First-principles data

Meep, on r²SCAN+rVV10 with the gap of HSE06 predicts that V3SbO10 (Pc) has a wire-grid polarizer extinction ratio at 248 nm of 28.0 dB and a transmittance of the wire-grid polariser at a wavelength of 248 nm of 47 %.

Meep, on r²SCAN gives 2H-BaCoO<sub>3</sub> (P6<sub>3</sub>/mmc) a wire-grid polarizer extinction ratio at 248 nm of 14.8 dB and a transmittance of the wire-grid polariser at a wavelength of 248 nm of 49 %.

Meep, on r²SCAN predicts that Sr<sub>5</sub>Ir<sub>6</sub>O<sub>18</sub> (Im-3) has a wire-grid polarizer extinction ratio at 248 nm of 18.0 dB and a transmittance of the wire-grid polariser at a wavelength of 248 nm of 54 %.

Meep, on r²SCAN+U with the gap of HSE06 gives TiVO<sub>4</sub> (Cmmm) a wire-grid polarizer extinction ratio at 248 nm of 45.1 dB and a transmittance of the wire-grid polariser at a wavelength of 248 nm of 41 %.

Meep, on r²SCAN with the gap of HSE06 predicts that LiZnTiVN<sub>4</sub> (Pc) (gap: HSE06, wavelength: 248, period: 100, width: 30, height: 135) has a wire-grid polarizer extinction ratio at 248 nm of 48.6 dB and a transmittance of the wire-grid polariser at a wavelength of 248 nm of 45 %.

Meep, on r²SCAN gives Cd<sub>17</sub>Tl<sub>2</sub> (R-3m) a wire-grid polarizer extinction ratio at 248 nm of 8.8 dB and a transmittance of the wire-grid polariser at a wavelength of 248 nm of 41 %.

Meep, on r²SCAN predicts that ScGe (Cmcm) has a wire-grid polarizer extinction ratio at 248 nm of 32.3 dB and a transmittance of the wire-grid polariser at a wavelength of 248 nm of 47 %.